First-principles data

TaCu₂Pd (space group Pmmn, No. 59)
functional: MS-PBEl
remark: doubtful: it includes the strain energy of another functional's geometry
enthalpy of formation: -0.1 eV/atom

Y₃ThN₄ (space group Pm-3m, No. 221)
functional: r2SCAN
enthalpy of formation: -1.9 eV/atom

Pb₃FeNb₂O₉ (space group P-3m1, No. 164)
functional: vdW-DF
remark: doubtful: it includes the strain energy of another functional's geometry
enthalpy of formation: -2.1 eV/atom

Y₂ZrInO (space group P4/mmm, No. 123)
functional: r2SCAN
enthalpy of formation: -1.4 eV/atom

V₄O₉ (space group C2/m, No. 12)
functional: r2SCAN
enthalpy of formation: -2.5 eV/atom

LuFe₂O₄ (space group C2/m, No. 12)
functional: r²SCAN+U
enthalpy of formation: -2.4 eV/atom

CdHg₅Se₃Te₃ (space group P3m1, No. 156)
functional: PBEsol
enthalpy of formation: -0.2 eV/atom

CrCl2 (space group Pnnm)
functional: PET-OMat (a learned potential that was trained on PBE), at its own relaxed structure and not DFT's
enthalpy of formation: -0.9 eV/atom
lab value: formation enthalpy = -97.3 kcal/mol (298 K)

C₁₂H₁₈N₂O₂ (space group C2/c, No. 15)
functional: r²SCAN+rVV10
enthalpy of formation: -0.2 eV/atom

La₄Fe₂Sn₅ (space group P-1, No. 2)
functional: r2SCAN
enthalpy of formation: -0.6 eV/atom

Cd₄ZnS₅ (space group R3m, No. 160)
functional: r²SCAN+rVV10
enthalpy of formation: -0.8 eV/atom

BeAg2I2Br2 (space group Fmm2)
functional: PBEsol
enthalpy of formation: -0.6 eV/atom